DFT results

DFT (PBEsol) run on InCu5Au6 [P2/m, monoclinic] finished: mean atomic volume = 15 Å³ per atom
HSE06 hybrid DFT run on Ga2Ag2TeSe3 [C2, monoclinic], selenium vacancy defect (Vac_Se), 4c site (0.25, 0.23, 0.29) finished: (2+/0) CTL above the VBM = 0.43 eV, (2+/0) CTL below the CBM = 0.93 eV, (0/−) CTL above the VBM = 1.09 eV, (0/−) CTL below the CBM = 0.28 eV
the Bethe-Salpeter equation (on r²SCAN's bands, from G0W0's gap) run on WInScBaO6 [F-43m, cubic] finished: theoretical energy of the lowest optically active exciton (with Eg from G0W0) = 2.18 eV
r2SCAN meta-GGA run on beta-bismuth niobate, evaluated at temperature T = 300 K finished: intragranular κ_lat along the a axis (grain size 100 nm) = 1.7 W m⁻¹ K⁻¹, κL ∥ b (within one 100 nm grain) = 1.7 W m⁻¹ K⁻¹, lattice contribution to the thermal conductivity along c within one grain of size 100 nm = 1.5 W m⁻¹ K⁻¹
r²SCAN+rVV10 run on Sn2TeSe [R3m, rhombohedral] finished: PDOS(EF) of tin 5s orbitals per eV per atom of Sn = 0.012, PDOS(EF) of tin 5p orbitals per eV per atom of Sn = 0.053, PDOS(EF) of tellurium 5s orbitals per eV per atom of Te = 0.006, PDOS(EF) of tellurium 5p orbitals per eV per atom of Te = 0.023, PDOS(EF) of selenium 4p orbitals per eV per atom of Se = 0.025
r2SCAN meta-GGA run on Al3RhSc3Si2 [P-62m, hexagonal] finished: electric field gradient Vzz at Sc = 1.35 ×10²¹ V/m², EFG asymmetry (Sc) = 0.54, Sc NQCC (absolute value) = 7.19 MHz, highest zero-field quadrupole resonance frequency of the Sc nuclei = 1.49 MHz, electric field gradient Vzz at Rh = 2.07 ×10²¹ V/m², EFG asymmetry (Rh) = 0.00
r2SCAN meta-GGA run on Pt2Ag3 [R-3m] (remark: metallic, and in good metals electrons carry most of the heat) finished: bulk-to-shear modulus ratio = 3.11, longitudinal sound velocity vL = 4.01 km/s, transverse sound velocity = 1.90 km/s, Debye velocity = 2.14 km/s, TD = 252 K, minimum lattice thermal conductivity κ_min = 0.68 W m⁻¹ K⁻¹
HSE06 hybrid DFT run on RhRuP [F-43m, cubic] finished: lowest zone-center optical phonon frequency (negative if imaginary) = 220.2 1/cm